First-principles data

crystal  symmetry  case  method  remark  result
intermetallic ThNi2  P6/mmm, no. 191  -  r²SCAN  -  interband ε2 (0.5 eV) 44; interband ε2 (0.75 eV) 37; interband ε2 (1 eV) 31; interband ε2 (1.25 eV) 34; interband ε2 (1.5 eV) 39; interband ε2 (2 eV) 26
barium calcium telluride (BaCa2Te3)  P-3m1, no. 164  (10-10) surface, terminated by half a plane of BaTe, with CaTe beneath  r2SCAN+rVV10  -  filled surface states above valence top 0.12 eV; tensile surface stress averaged over directions 0.1 N/m
Ba2HfS2Se2  I4/mmm  -  GGA-PBEsol  -  volume 28.0 Å³/atom
Sr2Ru4Ge2AsP  Amm2  +1% biaxial strain in the (100) plane  r²SCAN  -  lowest optical phonon at the zone centre (negative if imaginary) 104.5 cm⁻¹
strontium silver manganese chloride (SrAgMnCl6)  P-31c, no. 163  -  r2SCAN+U+rVV10  -  computed whole band gap of the insulating spin 3.99 eV
In4GaAs4Sb  Imm2, no. 44  neutral As vacancy (site 2 of 4), 30-atom cell  r2SCAN+D4  doubtful  net spin moment of the cell 0.335 μB; largest spin moment on one atom 0.036 μB
Na3MoO3F3  R3, no. 146  holes in the valence band  HSE06 + spin-orbit coupling  The holes are so heavy that they may hop rather than move in bands, which the calculation assumes  Seebeck coefficient at 900 K (doping 1e+18 per cm³) 872 μV/K; Seebeck coefficient at 900 K (doping 1e+19 per cm³) 674 μV/K; Seebeck coefficient at 900 K (doping 1e+20 per cm³) 475 μV/K; Seebeck coefficient at 900 K (doping 1e+21 per cm³) 276 μV/K
lanthanum yttrium sulfide (La3YS4)  C2/m, no. 12  -  r²SCAN  -  width of hyperbolic range 0.00 eV; mean interband ε2 from 800 to 2500 nm 5.5
intermetallic LaSc2Mg  Immm, no. 71  -  r²SCAN  -  bulk modulus 40 GPa
intermetallic MgMnPt2  I4/mmm, no. 139  -  r²SCAN  -  states at the Fermi level 0.19 per eV per atom
Ca3ScIn4  P4/mmm  -  r²SCAN  -  plasma frequency 4.60 eV; rms Fermi velocity 6.88 ×10⁵ m/s; resistivity times mean free path 17.4 ×10⁻¹⁶ Ω m²; lowest plasma frequency 4.03 eV; highest plasma frequency 4.86 eV; resistivity times mean free path along best axis 16.2 ×10⁻¹⁶ Ω m²
cesium silver plutonium bromide (CsAgPuBr5)  C2/c, no. 15  -  r2SCAN+rVV10  -  energy above hull 63 meV/atom; cohesive energy 3.44 eV/atom; density 4.94 g/cm³; formation energy with spin-orbit coupling -1.541 eV/atom
orthorhombic PtO2 (010)/orthorhombic GdAlO3 (001) heterointerface  -  -  r2SCAN+rVV10 with HSE06 band edges  4f levels left out  valence offset (film less substrate) 1.70 eV; conduction offset (film less substrate) -3.03 eV
intermetallic Sc2IrGa  P4/mmm, no. 123  -  r²SCAN  -  states at the Fermi level per eV per atom of its element (Sc 3d) 0.44; states at the Fermi level per eV per atom of its element (Ir 5d) 0.27; states at the Fermi level per eV per atom of its element (Ga 4s) 0.044; states at the Fermi level per eV per atom of its element (Ga 4p) 0.19
ZrRhGe  P-62m  -  r²SCAN  -  unscreened plasma energy of free electrons 2.72 eV; least unscreened plasma energy over polarisations 0.91 eV; lowest plasmon 16.92 eV; sunlight absorbed by an opaque piece 48 %; daylight through a 10 nm film 19 %; width of hyperbolic range 0.34 eV
bixbyite indium oxide  -  F at an interstitial site  DD-RSH-CAM  further charges may be stable  transition level above valence band (0/-1) 1.97 eV; transition level below conduction band (0/-1) 1.73 eV